{"compound": "FeMgPt₂", "space_group": "P4/mmm", "method": "hybrid DFT (HSE06)", "unit cell volume (4 atoms) [Å³]": 59.90}
{"compound": "BeSe", "space_group": "P42/mnm", "method": "GFN1-xTB (tight binding)", "unit cell volume [Å³]": 142.9, "number of formula units Z": 4}
{"compound": "Ca2BiCl", "space_group": "P63/mmc", "method": "DFT (r2SCAN)", "volume of the unit cell [Å³]": 249.1, "number of atoms in the cell": 8, "volume per atom [Å³]": 31.14}
{"compound": "Na2CuSbSe3", "space_group": "P213", "method": "r2SCAN+rVV10", "conventional cell volume [Å³]": 698.0, "number of atoms in the cell": 28}
{"compound": "Cl₆KMnPu", "space_group": "P3̄1c", "method": "r2SCAN+U+rVV10", "unit cell volume [Å³]": 530.1, "number of atoms in the cell": 18}
{"compound": "zincblende gallium bismuthide", "method": "DFT (r2SCAN)", "unit cell volume [Å³]": 256.6, "number of atoms in the cell": 8, "volume per atom [Å³]": 32.07}
{"compound": "TaW", "space_group": "Cmmm", "method": "DFT (r2SCAN)", "volume of the unit cell [Å³]": 67.41, "number of formula units Z": 2, "volume per atom [Å³]": 16.85}
{"compound": "Au₄PdYb", "space_group": "F4̄3m", "method": "MACE-MPA-0 (machine-learned potential)", "volume of the unit cell [Å³]": 470.1, "number of formula units Z": 4}